Formula & Space group & Method & Result \\
\hline
PuPtPbO$_6$ & #163 & r2SCAN meta-GGA & distance between the nearest platinum and oxygen atoms 2.02 Å; distance between the nearest plutonium and oxygen atoms 2.07 Å; distance between the nearest lead and oxygen atoms 2.51 Å \\
InPd$_2$Sr$_8$ & #12 & r2SCAN meta-GGA & distance between the nearest strontium and palladium atoms 3.21 Å; distance between the nearest strontium and indium atoms 3.52 Å \\
VCoO$_3$ & #2 & r2SCAN+U & distance between the nearest vanadium and oxygen atoms 1.78 Å; distance between the nearest cobalt and oxygen atoms 2.00 Å \\
C$_{14}$H$_{12}$CoN$_4$O$_5$ & #12 & r2SCAN+rVV10 & distance between the nearest cobalt and oxygen atoms 2.06 Å \\
GaInPt & #62 & r2SCAN meta-GGA & distance between the nearest platinum and gallium atoms 2.56 Å; distance between the nearest platinum and indium atoms 2.68 Å \\
Al$_8$Ti & #139 & r2SCAN meta-GGA & distance between the nearest titanium and aluminum atoms 2.79 Å; shortest Al–Al distance 2.80 Å \\
trizinc dicitrate dihydrate (C$_{12}$H$_{14}$O$_{16}$Zn$_3$) & #2 & r2SCAN+rVV10 & distance between the nearest hydrogen and oxygen atoms 0.97 Å; distance between the nearest hydrogen and carbon atoms 1.09 Å; distance between the nearest carbon and oxygen atoms 1.25 Å; distance between the nearest zinc and oxygen atoms 1.94 Å \\
UPb$_2$Se$_4$ & #55 & r2SCAN+rVV10 & distance between the nearest uranium and selenium atoms 2.81 Å; distance between the nearest lead and selenium atoms 2.92 Å \\
copper germanium telluride (Cu$_2$GeTe$_3$) & #1 & r2SCAN+rVV10 & distance between the nearest copper and tellurium atoms 2.52 Å; distance between the nearest germanium and tellurium atoms 2.61 Å \\
Al$_3$Cu$_2$Ca$_4$ & #12 & r2SCAN meta-GGA & distance between the nearest copper and aluminum atoms 2.54 Å; distance between the nearest calcium and copper atoms 2.89 Å \\
TcAgCl$_4$ & #2 & r2SCAN+rVV10 & shortest Tc–Tc distance 2.18 Å; distance between the nearest technetium and chlorine atoms 2.30 Å; distance between the nearest silver and chlorine atoms 2.62 Å \\
AlWV$_2$ & #40 & r2SCAN meta-GGA & shortest V–V distance 2.40 Å; distance between the nearest vanadium and tungsten atoms 2.43 Å; distance between the nearest vanadium and aluminum atoms 2.68 Å \\
AlSiAsS & #156 & r2SCAN+rVV10 & distance between the nearest aluminum and sulfur atoms 2.32 Å; distance between the nearest silicon and arsenic atoms 2.37 Å \\
Pa$_2$AcO$_6$ & #164 & r2SCAN meta-GGA & distance between the nearest protactinium and oxygen atoms 2.19 Å; distance between the nearest actinium and oxygen atoms 2.53 Å \\
(H$_3$O)NO$_3$·2H$_2$O & #19 & r2SCAN+rVV10 & distance between the nearest hydrogen and oxygen atoms 0.98 Å; distance between the nearest nitrogen and oxygen atoms 1.25 Å \\
VFeRbSe$_3$ & #11 & r2SCAN meta-GGA & distance between the nearest iron and selenium atoms 2.38 Å; distance between the nearest vanadium and selenium atoms 2.57 Å; distance between the nearest rubidium and selenium atoms 3.37 Å \\
Y6Se3S2 & C2/m & r2SCAN meta-GGA & distance between the nearest yttrium and sulfur atoms 2.72 Å; distance between the nearest yttrium and selenium atoms 2.86 Å \\
PtCo$_3$ & #47 & r2SCAN meta-GGA & shortest Co–Co distance 2.36 Å; distance between the nearest cobalt and platinum atoms 2.63 Å \\
TaPd5Ag2 & I4/mmm & r2SCAN meta-GGA & shortest Pd–Pd distance 2.73 Å; distance between the nearest tantalum and palladium atoms 2.73 Å; shortest Ag–Ag distance 2.83 Å \\
V2RhGa & P4/mmm & r2SCAN meta-GGA & distance between the nearest rhodium and gallium atoms 2.58 Å; shortest V–V distance 2.58 Å \\
BiSn$_2$Ba & #63 & r2SCAN+rVV10 & shortest Sn–Sn distance 3.05 Å; distance between the nearest tin and bismuth atoms 3.26 Å; distance between the nearest barium and bismuth atoms 3.51 Å \\
C$_{13}$H$_{15}$BrNO$_5$Re & #2 & r2SCAN+rVV10 & distance between the nearest hydrogen and oxygen atoms 1.01 Å; distance between the nearest hydrogen and carbon atoms 1.08 Å; distance between the nearest carbon and oxygen atoms 1.16 Å; distance between the nearest nitrogen and carbon atoms 1.34 Å; distance between the nearest rhenium and carbon atoms 1.88 Å; distance between the nearest rhenium and bromine atoms 2.65 Å \\
CoFeCaB$_2$ & #119 & r2SCAN meta-GGA & distance between the nearest cobalt and boron atoms 1.95 Å; distance between the nearest iron and boron atoms 1.95 Å; distance between the nearest calcium and iron atoms 3.04 Å \\
RhHf$_2$Ge$_2$ & #127 & r2SCAN meta-GGA & distance between the nearest rhodium and germanium atoms 2.48 Å; distance between the nearest hafnium and germanium atoms 2.72 Å \\